| Compound | Symmetry | Theory | Remark | Result |
|---|---|---|---|---|
| B2S3 | R-3c | r2SCAN+rVV10 | - | cell volume (hexagonal axes) 536.7 Å³; number of formula units Z 6 |
| Ni2Pd2Sn3 | Amm2 | vdW-DF2 | doubtful: it relaxed to a cell whose proportions differ from the given one's by over 8% | volume of the conventional unit cell (Z = 2) 293.9 Å³; volume per atom 20.99 Å³ |
| Ti3Se5 | C2/c | DFT-PBEsol | - | unit cell volume 634.6 Å³; number of atoms in the cell 32; volume per atom 19.83 Å³ |
| NPt3V5 | P6_3/mcm | DFT (r2SCAN) | - | unit-cell volume (Z = 2) 238.9 Å³ |